Calculated properties

With TPSS, we obtain for A15 Nb3Si (Pm-3n) a unit cell volume of 133.7 Å³ and a number of formula units Z of 2.
With PBE+D3(BJ), we obtain for CuC5N3H4S (P21) a unit cell volume of 318.6 Å³ and a number of formula units Z of 2.
Calculations on the lithium palladium hydride Li2PdH2 (I4/mmm) with r2SCAN yield a unit cell volume (10 atoms) of 98.10 Å³.
With HSE06, we obtain for Si6C3Sn2Ge (Fmm2) a unit cell volume of 850.7 Å³ and a number of formula units Z of 4.
With r2SCAN, we obtain for the cesium platinum sulfide CsPt2S3 (R-3m) a unit cell volume (hexagonal axes, Z = 6) of 936.6 Å³.
With r2SCAN, we obtain for the sodium copper zirconium selenide NaCuZrSe3 (Pnma) a unit cell volume of 540.5 Å³ and a number of atoms in the cell of 24.
With CHGNet 0.3.0 (machine-learned potential), we obtain for the Ca-Pd compound CaPd5 (P6/mmm) a unit cell volume of 111.8 Å³ and a number of atoms in the cell of 6.
With SevenNet-l3i5 (machine-learned potential), we obtain for K2H2SSe (Pm) a unit cell volume (Z = 1) of 151.0 Å³ and a volume per atom of 25.17 Å³.
Calculations on InB3Sb4 (R3m) with PBE yield a unit cell volume (hexagonal axes, 24 atoms) of 535.1 Å³.
Calculations on B20 NiSi (P213) with LDA yield a unit cell volume of 87.56 Å³ and a number of formula units Z of 4.
With PET-OMat-S (machine-learned potential), we obtain for the Co-Ag-Sn compound Co15AgSn4 (P4/mmm) a unit cell volume of 259.1 Å³, a number of atoms in the cell of 20 and a volume per atom of 12.95 Å³.
With rev-vdW-DF2, we obtain for the molybdenum platinum selenide MoPt2Se6 (C2/m) a unit cell volume (Z = 2) of 380.9 Å³ and a volume per atom of 21.16 Å³.